Calculated properties

DFT-r2SCAN run on Sc₃Zr₅N₈ (space group R-3m) finished: resistivity ρ at 300 K = 16.0 μΩ cm
DFT-r2SCAN run on Ca₃Al₄Cd₂ (space group P-62m) finished: resistivity ρ at 300 K = 28.9 μΩ cm
DFT-r2SCAN run on SrNiIn₄ (space group Cmcm) finished: resistivity ρ at 300 K = 17.0 μΩ cm
DFT-r2SCAN run on Ru5Ni (space group P-6m2), on the lattice of Ru5Pt finished: resistivity ρ at 300 K = 14.0 μΩ cm
DFT-PBEsol run on L12 ScAl3 (space group Pm-3m) finished: resistivity ρ at 300 K = 6.3 μΩ cm
DFT-r2SCAN run on Y₃InN (space group Pm-3m) finished: resistivity ρ at 300 K = 24.9 μΩ cm
DFT-r2SCAN run on VMo₂N₃ (space group R32) finished: resistivity ρ at 300 K = 15.6 μΩ cm